DFT results

| formula | symmetry | functional | computed Eg,dir^TASK − Eg,fund^TASK [eV] |
|---|---|---|---|
| ScAlCO | P6₃mc | TASK | 1.26 |
| Ag3HgVO4 | R3m | TASK | 0.09 |